First-principles data

| Crystal | Symmetry | System | Functional | Electronic heat capacity coefficient γ [mJ/(mol K²)] |
|---|---|---|---|---|
| Ag3CuRu2 | Amm2 | -0.75% biaxial strain in the (001) plane | PBEsol+DMFT | 44.316 |
| ZrNi2Si5 | I4/mmm | - | PBEsol+DMFT | 12.384 |